Simulation summary

Crystal  Space group  Theory  Remark  r63 (ionic) [pm/V]  r41 (ionic) [pm/V]
Ga₂GeS  I4̄2d  DFT-r2SCAN  signs depend on the cell's orientation  0.31  -0.02